At the r2SCAN+U level, AlCrMgO₄ spinel (Imma) shows a r2SCAN+U BTE phonon MFP at 50% thermal conductivity accumulation at 600 K of 48.1 nm and a relative weight of four-phonon processes in the scattering of heat-conducting phonons at 600 K (r2SCAN+U Boltzmann transport) of 5.1 %.